Task: estimate the r²SCAN result for Ruddlesden–Popper La2Ag2Ti3O10.
Answer: percent change of axes for 1 percent of volume (a) 0.19 and percent change of axes for 1 percent of volume (c) 0.62

Task: estimate the PBEsol+DMFT result for MnN2Se2 (space group P-3m1, no. 164) (-1.5% biaxial strain in the (0001) plane).
Answer: largest lasting moment of a d shell in the paramagnet 3.338 μB and largest instantaneous moment of a d shell 3.558 μB

Q: What does r²SCAN give for Nb4SiC2As (space group P-6m2, no. 187)?
A: The absorption of a small sphere in water (400 to 700 nm) is 12 μm²/μm³ and the absorption of a small sphere in water (700 to 1350 nm) is 4.0 μm²/μm³.

Task: estimate the HSE result for YGeSe (space group I4/mmm).
Answer: calculated band gap 0.00 eV

Task: estimate the r²SCAN+rVV10 result for Ba3BiO3Cl3 (space group Pnma, no. 62).
Answer: nearest neighbours (Bi–O) 2.06 Å, nearest neighbours (Ba–O) 2.55 Å and nearest neighbours (Ba–Cl) 3.13 Å

Q: What does GGA-PBEsol give for CoCuInSb (space group P2/m, no. 10) (+1.6% uniaxial strain along [010])?
A: The density of states within about 0.2 eV of the Fermi level is 0.504 states/eV per atom, the energy relative to the unstrained cell is 1.519 meV/atom and the uniaxial stress, positive in tension is 1.866 GPa.

Task: estimate the r²SCAN+U result for TlPuSn2Br8 (space group P-1, no. 2).
Answer: sizes of spin moments (with spin-orbit coupling, Pu) 4.65 μB and net spin moment (with spin-orbit coupling) 4.86 μB per formula unit

Q: What does r²SCAN shifted to the HSE06 gap give for LiTaOsSn (space group F-43m)?
A: The direct absorption at 589 nm is 0.00 per μm and the efficiency of an ideal solar cell 0.5 μm thick by direct absorption is 9.9 %.

Task: estimate the HSE result for Ba3Mg2Cu2P4 (space group P-3m1).
Answer: calculated smallest direct gap 1.408 eV

Q: What does r²SCAN+U give for NaCu(SO4)F (space group C2/c, no. 15)?
A: The quadrupole coupling size (Cu) is 112 MHz, the highest NQR line (Cu) is 56.9 MHz, the field gradient Vzz (S) is 2.02 ×10²¹ V/m², the field gradient's asymmetry (S) is 0.53, the quadrupole coupling size (S) is 3.39 MHz and the highest NQR line (S) is 1.77 MHz.

Q: What does r²SCAN give for Co2Ni9Ir (space group P4/mmm, no. 123)?
A: The plasma frequency is 5.52 eV, the rms Fermi velocity is 3.36 ×10⁵ m/s, the resistivity times mean free path is 7.40 ×10⁻¹⁶ Ω m², the lowest plasma frequency is 5.39 eV, the highest plasma frequency is 5.58 eV and the resistivity times mean free path along best axis is 7.17 ×10⁻¹⁶ Ω m².

Task: estimate the r²SCAN result for In2AlGaN3As (space group P3m1, no. 156) (1 + 1 superlattice).
Answer: density 5.821 g/cm³, mean distance to the nearest neighbour 2.045 Å, lattice constant a 3.541 Å, lattice constant c 11.65 Å, mean distance from Ga to its nearest neighbour 1.937 Å and mean distance from Al to its nearest neighbour 1.864 Å